Compound; Symmetry; Case; Theory; Remark; Result
RbKCdTe2; I-4m2; -; DFT-LDA; -; calculated bandgap 0.51 eV
CBr2S4; Pna21; -; r2SCAN+rVV10; -; conduction-band effective mass 0.54 m0
InAl3N4; Pm; -2% biaxial strain in the (010) plane; HSE; -; calculated bandgap 3.68 eV
hexagonal BN(0001) on top of cubic CdS(110); -; -; r2SCAN+rVV10; -; "work of separation W_sep 0.253 J m-2; closest atomic contact across the interface 3.29 angstrom; interface dipole Δ -0.290 eV"
monoclinic CdGeO3; No. 15; -; r²SCAN; -; bulk modulus K 108 GPa
cubic C(100) on top of tetragonal WO3(001); -; -; r2SCAN+rVV10; -; closest atomic contact across the interface 1.27 angstrom
monoclinic Zn4V2O9; No. 4; Mn incorporated on the Zn sublattice (Mn_{Zn}), at (0.28, 0.7, 0.39), Wyckoff 2a; r2SCAN with HSE06 band edges; -; "trap level E_t − E_v (4+/3+) 0.42 eV; trap depth E_c − E_t (4+/3+) 3.57 eV; trap level E_t − E_v (3+/2+) 0.79 eV; trap depth E_c − E_t (3+/2+) 3.21 eV; trap level E_t − E_v (2+/1+) 1.16 eV; trap depth E_c − E_t (2+/1+) 2.83 eV"
Cu3Au(111) on TiO2(001) (anatase structure); -; -; r2SCAN+rVV10; -; film–substrate separation 1.28 angstrom
rhombohedral Ni3VSe3S; No. 160; -; r²SCAN; -; bulk modulus K 46 GPa
rhombohedral Sb4Se3; No. 166; positive charge carriers (holes); r2SCAN + spin-orbit coupling; The undoped crystal's own electrons and holes change the coefficient by 10 μV/K or more up to 10¹⁹ per cm³ at 300 K, up to 10²⁰ at 600 K and up to 10²⁰ at 900 K, and the second set's often at heavier doping and lower temperature too. Those values, of which some even have their sign reversed, hang on the gap, and on giving electrons and holes the same relaxation time. r2SCAN usually makes a gap too narrow. HSE06 gives these bands a gap of 0.04 eV; "Seebeck coefficient S at room temperature and doping concentration 1e+18 cm⁻³ 77 μV/K; Seebeck coefficient S at room temperature and doping concentration 1e+19 cm⁻³ 149 μV/K; Seebeck coefficient S at room temperature and doping concentration 1e+20 cm⁻³ 71 μV/K; Seebeck coefficient S at room temperature and doping concentration 1e+21 cm⁻³ 14 μV/K"
monoclinic Y4Fe2Ga5; No. 10; -; r²SCAN; -; maximum local spin magnetic moment μ_spin within a sphere 2.45 Bohr magnetons
monoclinic Na2Pb3ZrTe6; No. 12; -; r2SCAN+rVV10; -; "nearest-neighbour Zr–Te distance 2.93 angstrom; nearest-neighbour Pb–Te distance 3.13 angstrom; nearest-neighbour Na–Te distance 3.16 angstrom"
tetragonal RuPt2NiAl4; No. 139; Ag incorporated on the Ni sublattice (Ag_{Ni}), substituted fraction x = 1/4; SOGGA; -; substitution energy 1.11 eV
Ti3Ru4; I4/mmm; -; SevenNet-l3i5 (machine-learned potential); -; volume per atom 14.7 Å^3/atom
amorphous Si71Zr20B9 oxide; -; -; r²SCAN; a learned potential made the glass; static dielectric constant 5.325
La2H5; I41/amd; -; r²SCAN; -; "La 5d electron count per atom (filled states) 1.9; DOS-weighted average of E − E_F over occupied La 5d states -3.95 eV; La 4f electron count per atom (filled states) 0.2; DOS-weighted average of E − E_F over occupied La 4f states -3.29 eV; H 1s electron count per atom (filled states) 1.1; DOS-weighted average of E − E_F over occupied H 1s states -4.55 eV"
monoclinic RbVF4·2H2O; No. 15; T = 300 K; r2SCAN+U; -; "lattice contribution to the thermal conductivity along a within one grain of size 100 nm 1.2 W/m·K; single-grain lattice thermal conductivity κ_l (b axis, 100 nm grain) 0.68 W/m·K; c-axis κ_ph within one 100 nm crystallite 0.91 W/m·K"
rhombohedral Na3Pu3SbSe8; No. 166; -; r2SCAN+rVV10; -; density of states at the Fermi energy including spin-orbit interaction 0.65 per eV per atom
monoclinic Li3YPu2Te6; No. 12; -; r2SCAN+rVV10; -; magnetic moment 0.00 μB per atom
orthorhombic BaCuSn2; No. 63; -; r²SCAN; -; "nearest-neighbour Cu–Sn distance 2.65 angstrom; nearest-neighbour Ba–Sn distance 3.60 angstrom"
CoVWN4; P4122; -; r²SCAN; -; "theoretical density 8.09 g/cc; formation energy with respect to competing phases 195 meV per atom; cohesive energy E_c 5.61 eV per atom; total DOS at the Fermi energy 0.34 per eV per atom"
tetragonal Y2Pd3CuGa4; No. 115; -; r²SCAN; -; "nearest-neighbour Pd–Ga distance 2.45 angstrom; nearest-neighbour Cu–Ga distance 2.47 angstrom; nearest-neighbour Y–Pd distance 3.17 angstrom"
a-Hf-Nb-Ta-O (cation ratio Hf:Nb:Ta = 55:30:15); -; -; r²SCAN; a learned potential made the glass; static dielectric constant 17.9
monoclinic NaVTeO5; No. 14; -; r²SCAN; -; "elastic modulus c44 22.3 GPa; elastic modulus c55 37.0 GPa; elastic modulus c66 27.8 GPa; elastic modulus c15 11.7 GPa; elastic modulus c25 4.1 GPa; elastic modulus c35 15.8 GPa"